Simulation summary

When CrFeGe in P-62m is calculated with DFT (PBEsol), the unit cell volume is 111.0 Å³ and the number of formula units Z is 3.
We ran DFT (r2SCAN) on Ga3BO6 in Pnma and found that its volume of the conventional unit cell (40 atoms) is 367.2 Å³.
We ran Stillinger-Weber (force field) on Cd3HgS4 in Pmm2 and found that its conventional cell volume is 199.3 Å³ and its number of formula units Z is 1.
We ran DFT (PBE) on AsPO₅ in Cc and found that its unit cell volume (Z = 4) is 426.4 Å³ and its volume per atom is 15.23 Å³.
We ran DFT (r2SCAN) on B-site ordered inverse spinel NiFe₂O₄ in P4₁22 and found that its volume of the conventional unit cell is 286.2 Å³ and its number of atoms in the cell is 28.
When ZrNi5B2 in Immm is calculated with PET-OMat-S (machine-learned potential), the unit cell volume (Z = 2) is 170.5 Å³ and the volume per atom is 10.66 Å³.
When Ta2WSe2S4 in P3m1 is calculated with r2SCAN+rVV10, the cell volume (9 atoms) is 184.9 Å³ and the volume per atom is 20.54 Å³.
We ran DFT (PBEsol) on HfCo2P2 in I4/mmm and found that its unit-cell volume (10 atoms) is 122.5 Å³ and its volume per atom is 12.25 Å³.
When LiBa₄Ta₃O₁₂ in Im-3m is calculated with hybrid DFT (HSE06), the cell volume V is 552.3 Å³, the number of atoms in the cell is 40 and the volume per atom is 13.81 Å³.
When AgAlSiO₄ in P6₃ is calculated with PBE0, the cell volume V is 749.8 Å³ and the number of atoms in the cell is 56.
When CoO₂ in R-3m is calculated with r2SCAN+rVV10, the cell volume V (hexagonal axes, Z = 3) is 88.02 Å³ and the volume per atom is 9.780 Å³.
We ran DFT-LDA on MoPAs in Cmc21 and found that its unit cell volume is 183.4 Å³, its number of atoms in the cell is 12 and its volume per atom is 15.28 Å³.
We ran DFT (r2SCAN) on CaRh₂Sn in Fm-3m and found that its cell volume V (16 atoms) is 279.4 Å³.
We ran rigid-ion Morse (force field) on SrSnO₃ in Imma and found that its unit cell volume is 267.7 Å³ and its number of formula units Z is 4.
We ran DFT (r2SCAN) on Ta₃Au₂C₂H₂ in R-3m and found that its cell volume V (hexagonal axes) is 310.2 Å³ and its number of formula units Z is 3.
When MgCd₃Ge₂O₈ in R-3m is calculated with DFT (PBEsol), the volume of the unit cell (hexagonal axes, 42 atoms) is 500.9 Å³.
We ran DFT-LDA on HgSn2 in Fm-3m and found that its unit-cell volume is 328.8 Å³ and its number of atoms in the cell is 12.
We ran DFT (r2SCAN) on HfFe₄Cu in F-43m and found that its unit cell volume is 321.6 Å³ and its number of atoms in the cell is 24.
We ran r2SCAN+D4 on RbMg₄Sb₃ in P4/mmm and found that its unit-cell volume is 247.0 Å³, its number of atoms in the cell is 8 and its volume per atom is 30.87 Å³.
When YAgTe₂ in P-3m1 is calculated with DFT (r2SCAN), the unit cell volume is 115.7 Å³, the number of formula units Z is 1 and the volume per atom is 28.92 Å³.
When ordered ScP₀.₅Sb₀.₅ in P6₃/mmc is calculated with TM, the unit-cell volume (8 atoms) is 171.3 Å³.
We ran DFT (PBEsol) on PtNi₃Si₄ in R3 and found that its unit-cell volume (hexagonal axes, 24 atoms) is 289.9 Å³ and its volume per atom is 12.08 Å³.
We ran PBEsol+D3 on Li₂ZnSnSe₂Te₂ in C2 and found that its unit cell volume (16 atoms) is 422.8 Å³.
We ran DFT (PBEsol) on KBaB₅O₉ in P2₁/c and found that its cell volume V is 794.9 Å³ and its number of formula units Z is 4.